{"compound": "L21 GaNi₂Sc", "system": "(110) face", "method": "r2SCAN meta-GGA", "adsorption energy of whole NH3 in r2SCAN [eV]": -1.10}